Compound & Symmetry & Case & Functional & Formation energy [eV per atom] & observed \\
\hline
LiNi$_{2}$Si & Fm$\bar{3}$m, #225 & - & r²SCAN+rVV10 & -0.50 & - \\
Na4Cr3USe8 & R-3m, No. 166 & - & DFT (r2SCAN) & -1.20 & - \\
C$_{3}$H$_{3}$N$_{3}$S$_{3}$ & P$\bar{1}$, #2 & - & r²SCAN+rVV10 & -0.05 & - \\
CsOsRhP$_{2}$ & I$\bar{4}$m2, #119 & - & DFT (r2SCAN) & -0.74 & - \\
HfZrP & Pnnm, #58 & - & DFT (r2SCAN) & -1.17 & - \\
K3RbAu2Sb2 & Pm & - & DFT (r2SCAN) & -0.61 & - \\
V3W3Mo & P-1 & - & DFT (r2SCAN) & -0.09 & - \\
ZnGe$_{0.375}$Si$_{0.625}$N$_{2}$ & Pna2$_{1}$, #33 & disordered solid solution & DFT (r2SCAN) & -0.72 & - \\
orthorhombic Ni$_{3}$Sb & - & - & DFT (r2SCAN) & -0.09 & formation enthalpy -75.3 kJ/mol (δ) \\
ZrPd$_{8}$In$_{7}$ & Pm$\bar{3}$m, #221 & - & DFT (r2SCAN) & -0.60 & - \\
CrVHfN$_{3}$ & P3m1, #156 & - & SOGGA11 & -1.10 & - \\
ScPb$_{2}$BiO$_{6}$ & P2$_{1}$/c, #14 & - & DFT (PBEsol) & -1.67 & - \\